rhombohedral As1 B2 Sb1 in R3m / PBEsol / conventional cell volume (hexagonal axes) 188.1 Å³ / number of atoms in the cell 12 / volume per atom 15.67 Å³
orthorhombic Ba3 O6 Y2 in Cmce / PBEsol / conventional cell volume 802.6 Å³ / number of formula units Z 4